According to DFT (r2SCAN), Ta8Nb3 [C2/m] has a volume of the unit cell (22 atoms) of 396.9 Å³ and a volume per atom of 18.04 Å³.
According to HSE12s, Sc5SiSe2S2 [#12] has a volume of the unit cell (Z = 2) of 383.2 Å³ and a volume per atom of 19.16 Å³.
According to r²SCAN+D3(BJ), SrPdZnSn2 [#129] has a volume of the unit cell (Z = 2) of 232.0 Å³ and a volume per atom of 23.20 Å³.
At the r²SCAN+rVV10 level, Tl2USb2S6 [#2] shows a volume of the unit cell (Z = 1) of 311.9 Å³.
According to DFT (PBEsol), YPb [#63] has a volume of the unit cell of 224.6 Å³ and a number of formula units Z of 4.
At the DFT (r2SCAN) level, In3P2Sb [#156] shows a volume of the unit cell of 172.3 Å³ and a number of atoms in the cell of 6.
According to DFT-LDA, CsRbCa2Sb2 [#99] has a volume of the unit cell (6 atoms) of 233.7 Å³ and a volume per atom of 38.95 Å³.
At the CHGNet 0.3.0+D3(BJ) (machine-learned potential) level, C6H6N2O5 [#14] shows a volume of the unit cell (Z = 4) of 728.4 Å³.
According to DFT (r2SCAN), SrCaPd2 [#38] has a volume of the unit cell of 201.7 Å³, a number of formula units Z of 2 and a volume per atom of 25.21 Å³.
At the HSE06+D3 level, Y2GaAlS6 [#160] shows a volume of the unit cell (hexagonal axes) of 666.3 Å³, a number of formula units Z of 3 and a volume per atom of 22.21 Å³.
According to PET-OMat-S (machine-learned potential), MnFe2Ni3 [#47] has a volume of the unit cell (Z = 1) of 68.38 Å³ and a volume per atom of 11.40 Å³.
According to PET-OMAD-S+D3(BJ) (machine-learned potential), Bi2Se2Te [Immm] (remark: doubtful: it relaxed to a cell whose proportions differ from the given one's by over 8%) has a volume of the unit cell of 295.1 Å³, a number of atoms in the cell of 10 and a volume per atom of 29.51 Å³.
At the DFT-LDA level, CaFe2B2 [#139] shows a volume of the unit cell (Z = 2) of 121.7 Å³ and a volume per atom of 12.17 Å³.
According to DFT (r2SCAN), DyCuP2 [#119] has a volume of the unit cell of 141.5 Å³ and a number of formula units Z of 2.
According to N12, Ti4N3 [#139] has a volume of the unit cell of 146.1 Å³ and a number of formula units Z of 2.
At the LAK level, double perovskite Cs2AgScBr6 shows a volume of the unit cell of 1375 Å³ and a number of atoms in the cell of 40.